Compound, Space group, Theory, Result
Ge7Si9, Pm, r2SCAN, conventional cell volume 678.4 Å³; number of formula units Z 2
Sr2HfZrO6, I4/m, r2SCAN, conventional cell volume (20 atoms) 276.0 Å³
Mg3Hg2SSe4, R3m, BEEF-vdW, "conventional cell volume (hexagonal axes, 30 atoms) 843.5 Å³"
ReN2, P21/c, r2SCAN, conventional cell volume (12 atoms) 129.2 Å³
InB2Sb3, Fmm2, LDA, conventional cell volume 501.4 Å³; number of formula units Z 4
tetragonal rutile SnO2, -, SevenNet-0+D3(BJ) (machine-learned potential), conventional cell volume (Z = 2) 74.33 Å³
Be2Ge5N8, Pnma, r2SCAN, conventional cell volume (60 atoms) 624.6 Å³
LiAlF4, Cccm, r2SCAN, conventional cell volume (Z = 4) 285.1 Å³